Computed values

compound & symmetry & method & atomic volume [Å3/atom] \\
\hline
Zr3V2GaAl3 & No. 193 & r²SCAN & 17.9 \\